CaZr4(PO4)6 (space group R-3) by r2SCAN → electron eff. mass (ab plane) 25 m_e, effective electron mass in the c direction 6.9 m_e
C13H14N2O4S2 (space group P2_1) by r²SCAN+rVV10 → b-axis electron effective mass 2.0 m_e, effective electron mass in the c direction 8.6 m_e
Ca3Mn3N5 (space group P-1) by r2SCAN → effective mass mn* for electrons 12° away from the a axis 2.7 m_e, electron effective mass along an axis tilted 12 degrees from [1−11] 3.1 m_e, electron effective mass along an axis tilted 13 degrees from [111] 5.7 m_e
C26H18Cl6FeN10S2 (space group P-1) by r²SCAN+rVV10 → electron effective mass along an axis tilted 3 degrees from [1−10] 1.6 m_e, electron effective mass along an axis tilted 4 degrees from [110] 4.9 m_e